DFT results

Mo₂NiPd₆ [Fmmm, #69] by r²SCAN -> minimum nickel–palladium bond distance d_min 2.68 angstrom, nearest-neighbour Mo–Mo distance 2.69 angstrom